Calculations on Ba2Pd2Al (R-3m) with r2SCAN+rVV10 yield an Al-site field-gradient asymmetry parameter of 0.00, an Al quadrupolar coupling constant CQ (absolute value) of 9.44 MHz and a highest nuclear quadrupole resonance frequency of aluminum of 2.83 MHz. With r2SCAN meta-GGA, we obtain for TaRuZn (Cmcm) a 5d-projected local density of states at the Fermi level per eV per tantalum atom of 0.45, a 4d-projected local density of states at the Fermi level per eV per ruthenium atom of 0.27 and a 3d-projected local density of states at the Fermi level per eV per zinc atom of 0.012. Calculations on TiNiB3 (Cmcm) with r2SCAN meta-GGA yield an average on-site plus induced spin moment μs per Ni of 0.32 μB. With r2SCAN meta-GGA, we obtain for LiNb2B6 (P6/mmm) an imaginary part of the interband dielectric function at 3 eV of 15 and an imaginary part of the interband dielectric function at 5 eV of 9.5. Calculations on LiSrP (P63/mmc) with r2SCAN meta-GGA yield a vibrational Helmholtz energy A_vib at 50 K of 41 meV atom⁻¹, a vibrational Helmholtz energy A_vib at 100 K of 38 meV atom⁻¹, a vibrational Helmholtz energy A_vib at 200 K of 22 meV atom⁻¹, a vibrational Helmholtz energy A_vib at 298 K of -3 meV atom⁻¹, a vibrational Helmholtz energy A_vib at 600 K of -122 meV atom⁻¹ and a vibrational Helmholtz energy A_vib at 1000 K of -337 meV atom⁻¹. With r2SCAN+rVV10, we obtain for CrZrTe4 (P2/m) a geometric thickness of one layer (without vdW radii) of 3.60 Å, a repeat distance per layer in the bulk of 6.57 Å and a minimum interatomic separation between neighbouring layers of 3.87 Å. With r2SCAN meta-GGA, we obtain for ZnBe2Se3 (Cc) a NLO coefficient d_powder of 6.87 pm/V, a maximum SHG coefficient d for parallel pump and harmonic polarizations of 9.64 pm/V and a Miller coefficient of 0.060 pm/V. With r2SCAN meta-GGA, we obtain for Ti5NbN6 (C2/m) an imaginary part of the interband dielectric function at 0.5 eV of 88, an imaginary part of the interband dielectric function at 0.75 eV of 31, an imaginary part of the interband dielectric function at 1 eV of 14, an imaginary part of the interband dielectric function at 1.25 eV of 8.0, an imaginary part of the interband dielectric function at 1.5 eV of 5.1 and an imaginary part of the interband dielectric function at 2 eV of 2.5.